Simulation summary

Task: estimate the r2SCAN meta-GGA result for nine-layer rhombohedral barium ruthenate (remark: the magnetic order is undecided).
Answer: total magnetic moment per formula unit 0.67 μB

Task: estimate the BLYP result for corundum-type Ti2O3 in R-3c.
Answer: total magnetic moment per formula unit 0.00 μB

Task: estimate the r²SCAN+U+rVV10 result for trigonal Ti₃PoCl₇ in #156.
Answer: total magnetic moment per formula unit 3.00 μB

Task: estimate the r²SCAN+U result for monoclinic WLaBaNaO₆ in #4.
Answer: total magnetic moment per formula unit 0.00 μB

Q: What does DFT (PBE) give for orthorhombic potassium tetrafluoroferrate(III) in #36?
A: The total magnetic moment per formula unit is 0.00 μB.

Q: What does r²SCAN+rVV10 give for monoclinic ScSe₂ in #12?
A: The total magnetic moment per formula unit is 0.00 μB.

Task: estimate the r2SCAN meta-GGA result for MnCoGa in P3m1 (remark: the magnetic order is undecided).
Answer: total magnetic moment per formula unit 1.05 μB

Task: estimate the r²SCAN+rVV10 result for rhombohedral BeCs₄P₂ in #166.
Answer: total magnetic moment per formula unit 0.00 μB

Q: What does r²SCAN+rVV10 give for tetragonal SnHg₂Cu₂Se₅ in #123?
A: The total magnetic moment per formula unit is 0.00 μB.

Task: estimate the r2SCAN meta-GGA result for YZn5 in P6/mmm.
Answer: total magnetic moment per formula unit 0.00 μB

Q: What does r2SCAN meta-GGA give for Mn2Ni3Ga3 in P63/mcm?
A: The total magnetic moment per formula unit is 0.00 μB.

Task: estimate the r²SCAN+U result for monoclinic cesium chromium trichloride in #9.
Answer: total magnetic moment per formula unit 0.00 μB

Q: What does r²SCAN+rVV10 give for orthorhombic Nb₃RbO₈ in #63?
A: The total magnetic moment per formula unit is 0.00 μB.

Task: estimate the revPBE result for Cu3Mg(OH)6Cl2 in P-3m1 (remark: in its own antiferromagnetic order).
Answer: total magnetic moment per formula unit 0.00 μB

Q: What does r2SCAN meta-GGA give for tetragonal Mn₂ScN in #129?
A: The total magnetic moment per formula unit is 0.06 μB.

Q: What does HSE06 hybrid DFT give for rhombohedral NiPd₂Co₂ in #160 (remark: doubtful: the run may have ended in a false, metastable or unconverged electronic or spin state; another spin order may be lower)?
A: The total magnetic moment per formula unit is 5.30 μB.

Q: What does HSE06 hybrid DFT give for Cu2In2SiS6 in Cc?
A: The total magnetic moment per formula unit is 0.00 μB.

Task: estimate the DFT (PBE) result for orthorhombic ZrCuCsS₃ in #63.
Answer: total magnetic moment per formula unit 0.00 μB

Q: What does r2SCAN meta-GGA give for orthorhombic LiCsO in #62?
A: The total magnetic moment per formula unit is 0.00 μB.

Q: What does r²SCAN+rVV10 give for CuAl2-type diiron boride?
A: The total magnetic moment per formula unit is 4.44 μB.

Q: What does r²SCAN+rVV10 give for trigonal Sr₂TeBr₂ in #164?
A: The total magnetic moment per formula unit is 0.00 μB.

Q: What does r2SCAN meta-GGA give for hexagonal Ga₂Lu in #191?
A: The total magnetic moment per formula unit is 0.00 μB.

Task: estimate the rev-vdW-DF2 result for hexagonal V₂Se₃Te in #187 (remark: other calculations of this phase find no net moment).
Answer: total magnetic moment per formula unit 1.77 μB

Task: estimate the r2SCAN meta-GGA result for orthorhombic MoHfAs in #62.
Answer: total magnetic moment per formula unit 0.00 μB